Simulation summary

According to r2SCAN, AgCuVO4 (Pnma) has a nearest neighbours (V–O) of 1.68 Å, a nearest neighbours (Cu–O) of 1.92 Å and a nearest neighbours (Ag–O) of 2.29 Å.

At the HSE06 level, AgBaSb (P6₃/mmc, no. 194) shows a calculated least direct gap of 1.09 eV, a calculated band gap with spin-orbit coupling of 0.32 eV and a calculated least direct gap with spin-orbit coupling of 0.91 eV.

At the r2SCAN level, Ga₂La₂NiPd₃ (P3m1, no. 156) shows a mean Bader basin volume (La) of 22.3 Å³, a mean Bader basin volume (Ni) of 16.7 Å³, a mean Bader basin volume (Pd) of 21.5 Å³ and a mean Bader basin volume (Ga) of 17.5 Å³.

At the PET-MAD-S 1.6 (machine-learned potential) level, ordered In₀.₂₅Ga₀.₇₅As₀.₅Sb₀.₅ (R3m, no. 160) (on the lattice of InAl3As2Sb2) shows a lowest optical phonon at the zone centre (negative if imaginary) of 39.81 cm⁻¹.